Calculated properties

- amorphous Si₀.₆₅Na₀.₃₅Ox: r2SCAN+rVV10 (remark: a learned potential made the glass) S_vib(300 K) 2.09 k_B per atom, vibrational zero-point energy 91.4 meV/atom
- AlSiO3 [P-31m]: harmonic phonons in HSE06 (as a correction to r2SCAN's) phonon entropy at 298 K calculated with the HSE06 hybrid functional 53.0 J/(mol K), heat capacity at 298 K in the harmonic approximation (HSE06) 76.5 J/(mol K), first phononic band gap edge ratio ω_top/ω_bottom from HSE06 (1 when there is no gap) 1.1, HSE06 highest zone-center phonon frequency without the non-analytical correction 944 cm⁻¹, HSE06 most negative phonon frequency (0 if no imaginary modes) 0 cm⁻¹, lowest ω_opt(Γ) from HSE06 (< 0 if imaginary) 275 cm⁻¹